## In2O3 [Pbca]
r²SCAN results
electron effective mass: 0.19 mₑ
measured: In2O3 (Ia-3): electron mass 0.3 m_e (density-of-states)

## Na3PrY2Te6 [C2/m]
r2SCAN+rVV10 results
remark: 4f levels left out
energy above the hull (EAH): 3 meV per atom
theoretical density: 5.01 g/cm^3
formation energy per atom including spin-orbit coupling: -1.561 eV per atom

## BeZnGe2As4 [I-42m]
PET-MAD-S 1.6 (machine-learned potential) results
B0: 67 GPa

## Sc2Ru3Ir [P63/mmc]
r²SCAN results
electric field gradient Vzz at Sc: 0.09 ×10²¹ V/m²
EFG asymmetry (Sc): 0.00
absolute value of the nuclear quadrupole coupling constant of scandium: 0.494 MHz
highest NQR transition frequency for Sc: 0.106 MHz

## LaFeZn2Ga4 [P-4m2]
PBEsol results
largest local moment: 2.01 μB
μ0M: 0.00 T
magnitude of the spin polarisation of the Fermi-level density of states: 0.00 %
energy of the lowest non-ferromagnetic order relative to the ferromagnetic state: -46 meV per magnetic atom

## cubic BaZrO3, Ba-on-Zr antisite
r2SCAN with HSE06 band edges results
remark: further charges may be stable
E(0/2-) - E_VBM: 1.44 eV
E_CBM - E(0/2-): 3.25 eV

## ScF3 [Pm-3m], Sc self-interstitial
r2SCAN with HSE06 band edges results
number of unpaired electrons per defect of charge +3: 0.00
number of unpaired electrons per defect of charge +2: 1
number of unpaired electrons per defect of charge 0: 1

## Zr4MnRu3 [P4/mmm]
r²SCAN results
slope of ln(magnetic moment) vs. ln(volume): 2.37
bulk modulus −V(∂P/∂V): 127 GPa

## BeSnPAs [I212121]
PBEsol results
lowest Γ-point phonon frequency excluding acoustic modes (imaginary reported as negative): 85.19 cm-1
orientation-averaged phonon thermal conductivity at 300 K: 22.43 W/m·K
isotropic average of the lattice thermal conductivity tensor at 300 K in the absence of isotopic disorder: 24.00 W/m·K

## YHfZr2 [P4/mmm]
HSE06 results
lowest Γ-point phonon frequency excluding acoustic modes (imaginary reported as negative): -70.26 cm-1

## SrHf0.25Sn0.75O3 [I4/mcm], random solid solution
HSE06 results
remark: The cell didn't keep the structure that is given, since the atoms of one kind of site moved 0.32 Å together, so its values are those of a distorted form
calculated E_gap with SO coupling: 4.27 eV
calculated Eg^dir: 4.44 eV

## Li3ReH8 [Cm]
r²SCAN results
ΔE(VB1–VB2): 2.59 eV

## Sc2MoAl3 [R-3m]
PBEsol+DMFT results
maximum long-time d-shell magnetic moment in the paramagnetic phase: 0.178 μB
maximum equal-time d-shell moment: 1.793 μB
ratio of the quasiparticle effective mass to the band mass: 1.052

## CaCu2SiSe4 [I-42m]
r²SCAN results
maximum e33 over all directions: 0.53 C m⁻²
longitudinal piezoelectric d constant maximised over direction: 21.3 pC/N
maximum shear piezoelectric coefficient d: 87.0 pC/N
magnitude of the hydrostatic piezoelectric strain constant: 0.0 pC/N
maximum longitudinal piezoelectric voltage coefficient g33*: 186 mV m/N
square of the maximum thickness-mode electromechanical coupling factor: 3.6 %

## Ti2Ni9Ir [C2/m]
r²SCAN results
calculated energy gap: 0.0 eV

## Nb7Mo [I4/mmm]
OFR2 results
average volume per atom: 17 Å^3/atom

## C7H3O2N2Cl [P-1]
r2SCAN+rVV10 results
energy above the hull (EAH): 528 meV per atom
cohesive energy: 5.14 eV per atom
theoretical density: 1.69 g/cm^3

## Ni2Si [P-62m]
r²SCAN results
nickel 3d density of states at the Fermi energy per eV per nickel atom: 0.31
silicon 3p density of states at the Fermi energy per eV per silicon atom: 0.18

## Cm2BrCl5 [Pm]
HSE06 results
calculated energy gap: 5.2 eV

## monoclinic AlNbO4 [C2/m], Cl on O's site, site 4i at 0.37 0 0.81
r2SCAN with HSE06 band edges results
remark: further charges may be stable
ZPL energy for hole capture by the 0 charge state: 3.58 eV
Franck–Condon relaxation energy on hole trapping by the 0 charge state: 0.93 eV
average phonon energy ⟨ħω⟩ for hole trapping at a defect of charge 0: 86 meV
Huang–Rhys factor (lower bound) for hole capture in the 0 charge state: 10.8
classical NMP hole-capture barrier (initial charge state 0): 1.89 eV
luminescence band maximum for radiative capture of a hole by the defect with charge 0: 2.65 eV

## wolframite-type GaNbO4
LDA results
calculated energy gap: 3.0 eV

## CuAl2-type FeGe2
r²SCAN results
electric field gradient Vzz at Fe: -0.81 ×10²¹ V/m²
EFG asymmetry (Fe): 0.00
electric field gradient Vzz at Ge: -7.81 ×10²¹ V/m²
EFG asymmetry (Ge): 0.84
absolute value of the nuclear quadrupole coupling constant of germanium: 37.0 MHz
highest NQR transition frequency for Ge: 5.80 MHz

## Ba2SnIr3O12 [C2]
r²SCAN results
energy above the hull (EAH): 86 meV per atom
cohesive energy: 4.98 eV per atom
theoretical density: 7.44 g/cm^3
formation energy per atom including spin-orbit coupling: -1.512 eV per atom

## CdZn3Se2Te2 [Amm2], neutral Zn vacancy (site 2 of 2), supercell size: 32 atoms
r²SCAN results
mean outward displacement of first-shell atoms from the defect site: -0.094 Å
maximum host-atom displacement Δr_max: 0.401 Å